Computed values

Formula	Symmetry	Functional	Result
Ca2ZnAsP	Cmc2_1, #36	DFT-r2SCAN	density of states effective mass for electrons 0.55 m₀; N_C (300 K) 1e+19 per cm³; energy separation to the next conduction band 0.79 eV; hole mass 0.51 m₀; hole DOS effective mass 0.66 m₀; 300 K effective density of valence-band states N_V 1.4e+19 per cm³
SiO2	C222_1, #20	DFT-r2SCAN	density of states effective mass for electrons 0.55 m₀; N_C (300 K) 1e+19 per cm³; energy separation to the next conduction band 2.05 eV; hole mass 2.8 m₀; hole DOS effective mass 6.8 m₀; 300 K effective density of valence-band states N_V 4.5e+20 per cm³
Cs3K2PuF9	P-3m1, #164	DFT-r2SCAN	density of states effective mass for electrons 21 m₀; N_C (300 K) 2.4e+21 per cm³; energy separation to the next conduction band of the same spin 0.65 eV; spin splitting between the conduction band edges 0.95 eV; hole DOS effective mass 22 m₀; 300 K effective density of valence-band states N_V 2.6e+21 per cm³
Rb3TaPoSe3	R3m, #160	r²SCAN+rVV10	density of states effective mass for electrons 2.3 m₀; N_C (300 K) 8.5e+19 per cm³; energy separation to the next conduction band 0.00 eV; hole mass 2.4 m₀; hole DOS effective mass 4.7 m₀; 300 K effective density of valence-band states N_V 2.5e+20 per cm³
C12H10N6	P-1, #2	r²SCAN+rVV10	density of states effective mass for electrons 5.4 m₀; N_C (300 K) 3.2e+20 per cm³; energy separation to the next conduction band 0.03 eV; hole mass 12 m₀; hole DOS effective mass 11 m₀; 300 K effective density of valence-band states N_V 9.7e+20 per cm³
CsCaBiO3	P2_1/m, #11	r²SCAN+rVV10	density of states effective mass for electrons 1.9 m₀; N_C (300 K) 6.5e+19 per cm³; energy separation to the next conduction band 0.20 eV; hole mass 1.0 m₀; hole DOS effective mass 7.5 m₀; 300 K effective density of valence-band states N_V 5.2e+20 per cm³
C5H9NOS	P21/c	r²SCAN+rVV10	density of states effective mass for electrons 3.4 m₀; N_C (300 K) 1.6e+20 per cm³; energy separation to the next conduction band 0.00 eV; hole mass 6.2 m₀; hole DOS effective mass 8.9 m₀; 300 K effective density of valence-band states N_V 6.7e+20 per cm³
NaAcCoO4	P2_1/m, #11	r²SCAN+U	density of states effective mass for electrons 15 m₀; N_C (300 K) 1.4e+21 per cm³; energy separation to the next conduction band of the same spin 0.00 eV; hole mass 24 m₀; hole DOS effective mass 17 m₀; 300 K effective density of valence-band states N_V 1.7e+21 per cm³
RbCaCdCl5	C2/c, #15	r²SCAN+rVV10	density of states effective mass for electrons 0.54 m₀; N_C (300 K) 9.9e+18 per cm³; energy separation to the next conduction band 0.82 eV; hole mass 6.8 m₀; hole DOS effective mass 7.4 m₀; 300 K effective density of valence-band states N_V 5e+20 per cm³
SrGe2S5	Fd-3m, #227	r²SCAN+rVV10	density of states effective mass for electrons 3.0 m₀; N_C (300 K) 1.3e+20 per cm³; energy separation to the next conduction band 0.02 eV; hole mass 0.99 m₀; hole DOS effective mass 3.0 m₀; 300 K effective density of valence-band states N_V 1.3e+20 per cm³
Cs2NaAsBr6	Fm-3m, #225	r²SCAN+rVV10	density of states effective mass for electrons 1.1 m₀; N_C (300 K) 2.9e+19 per cm³; energy separation to the next conduction band 1.07 eV; hole mass 2.2 m₀; hole DOS effective mass 7.3 m₀; 300 K effective density of valence-band states N_V 4.9e+20 per cm³
CaHfWO6	P-31c, #163	DFT-r2SCAN	density of states effective mass for electrons 2.7 m₀; N_C (300 K) 1.1e+20 per cm³; energy separation to the next conduction band 0.03 eV; hole mass 4.8 m₀; hole DOS effective mass 10 m₀; 300 K effective density of valence-band states N_V 8.5e+20 per cm³